Calculated properties

When K2LiScBr6 (potassium lithium scandium bromide) (Fm-3m, cubic) is calculated with r²SCAN+rVV10, the volume of the conventional unit cell is 1175 Å³ and the number of formula units Z is 4.
When the Co-Pt-Al compound CoPt2Al4 (R-3m, rhombohedral) is calculated with HSE06, the volume of the conventional unit cell (hexagonal axes, Z = 3) is 304.5 Å³.
When La3Al (Pm-3m) is calculated with SevenNet-l3i5 (machine-learned potential), the volume of the conventional unit cell (Z = 1) is 123.2 Å³.
When the Hf-Tc-Os compound Hf2TcOs (Fm-3m, cubic) is calculated with r2SCAN, the volume of the conventional unit cell is 272.2 Å³, the number of atoms in the cell is 16 and the volume per atom is 17.01 Å³.
When the U-Sn compound USn3 (P4/mmm, tetragonal) is calculated with r2SCAN, the volume of the conventional unit cell (Z = 1) is 101.8 Å³.
When Ba6SbI3Br2 (C2/m, monoclinic) is calculated with r²SCAN+rVV10, the volume of the conventional unit cell is 960.5 Å³ and the number of atoms in the cell is 24.
We ran r²SCAN+U on PrMoO3 (praseodymium molybdenum oxide) (Pnma, orthorhombic) and found that its volume of the conventional unit cell is 266.2 Å³, its number of atoms in the cell is 20 and its volume per atom is 13.31 Å³.
We ran PBEsol on H4MnO2BrCl (Cm, monoclinic) (remark: not the ground state) and found that its volume of the conventional unit cell (Z = 2) is 245.6 Å³ and its volume per atom is 13.64 Å³.
We ran PET-OMAD-S (machine-learned potential) on BePb4S3Se2 (I4/mmm, tetragonal) and found that its volume of the conventional unit cell (Z = 2) is 506.4 Å³.
We ran rev-vdW-DF2 on SbSeI (Pnma, orthorhombic) and found that its volume of the conventional unit cell (12 atoms) is 382.1 Å³.
When Mg3FeF8 (magnesium iron fluoride) (Cmmm, orthorhombic) is calculated with PBEsol, the volume of the conventional unit cell (Z = 2) is 270.9 Å³.
When Cu(CO)(N2)(BF4) (Cm, monoclinic) is calculated with r²SCAN+U+rVV10, the volume of the conventional unit cell is 317.0 Å³ and the number of atoms in the cell is 20.
We ran r²SCAN+rVV10 on the Ag-Al compound AgAl (P-3m1, trigonal) and found that its volume of the conventional unit cell (4 atoms) is 65.35 Å³ and its volume per atom is 16.34 Å³.
When SrZnInCd2 (C2) is calculated with PBEsol, the volume of the conventional unit cell is 243.0 Å³, the number of formula units Z is 2 and the volume per atom is 24.30 Å³.
We ran r2SCAN on Nb2CdC (niobium cadmium carbide) (P63/mmc, hexagonal) and found that its volume of the conventional unit cell is 126.3 Å³, its number of formula units Z is 2 and its volume per atom is 15.79 Å³.
We ran r2SCAN on Na4Fe7O12 (sodium iron oxide) (C2, monoclinic) and found that its volume of the conventional unit cell is 488.5 Å³ and its number of atoms in the cell is 46.
We ran r²SCAN+U+rVV10 on CsAgCo2Cl6 (cesium silver cobalt chloride) (C2/c, monoclinic) and found that its volume of the conventional unit cell is 1086 Å³ and its number of atoms in the cell is 40.
We ran r2SCAN on the Sr-Co-Pb compound SrCo2Pb2 (I4/mmm, tetragonal) and found that its volume of the conventional unit cell is 223.7 Å³ and its number of formula units Z is 2.
We ran PBE on wurtzite ZnTe (P63mc, hexagonal) and found that its volume of the conventional unit cell (4 atoms) is 117.1 Å³.
We ran PBEsol+D3 on Zn2SeCl2 (P-3m1, trigonal) and found that its volume of the conventional unit cell (5 atoms) is 97.18 Å³ and its volume per atom is 19.44 Å³.
When In5GaSb6 (indium gallium antimonide) (Cm, monoclinic) is calculated with SevenNet-l3i5+D3(BJ) (machine-learned potential), the volume of the conventional unit cell (Z = 2) is 815.0 Å³.
We ran PBEsol on GaAlSe3 (Cm) and found that its volume of the conventional unit cell is 441.4 Å³ and its number of atoms in the cell is 20.
When La2CoCrO6 (lanthanum cobalt chromium oxide) (R-3, rhombohedral) is calculated with PBE+U, the volume of the conventional unit cell (hexagonal axes) is 351.6 Å³, the number of atoms in the cell is 30 and the volume per atom is 11.72 Å³.
When PdAl2Ge2 (P-3m1) is calculated with LDA, the volume of the conventional unit cell is 86.88 Å³ and the number of formula units Z is 1.